Calculations on the CeRhPb (10-10) surface (P-62m) (13.1 Å thick film) with DFT (PBEsol) yield a calculated Eg of 0.0 eV.
Calculations on orthorhombic MgGeN2 with r2SCAN meta-GGA yield a K0 of 162 GPa.
Calculations on the hexagonal UPt3 (0001) surface (9.9 Å thick film) with r2SCAN meta-GGA (remark: doubtful: the cell isn't fully relaxed) yield an E_surf of 1.4 J/m2.
Calculations on BaPd2GeSb (P4/nmm) with r2SCAN meta-GGA yield a bare Drude plasma energy of 4.60 eV, a smallest eigenvalue of the unscreened plasma frequency tensor of 3.30 eV, an energy of the lowest plasmon mode of 12.06 eV, a Q_LSP (−ε′/ε″) at 633 nm of 0.86, a solar absorptance αs (opaque) of 39 % and a T_vis of a 10 nm film of 55 %.
Calculations on the barite-type BaBeF4 (001) surface (F-terminated, with F and Ba beneath, from the bulk band edges) with r2SCAN meta-GGA yield a surface IP of 8.9 eV.
Calculations on V5Mn6Ga (Immm) with r2SCAN meta-GGA yield a net spin moment of 0.4 Bohr magnetons per atom.
Calculations on HfTi2AuN (P4/mmm) with r2SCAN meta-GGA yield a bare Drude plasma energy of 2.87 eV, a smallest eigenvalue of the unscreened plasma frequency tensor of 2.26 eV, an energy of the lowest plasmon mode of 13.82 eV, a solar absorptance αs (opaque) of 47 %, a T_vis of a 10 nm film of 24 % and a hyperbolic window width of 0.00 eV.
Calculations on the (101) surface of anti-Ruddlesden-Popper Ca4Sb2O (I4/mmm) (ending in Ca over Sb, from the bulk band edges) with HSE06 hybrid DFT yield a surface IP of 3.4 eV.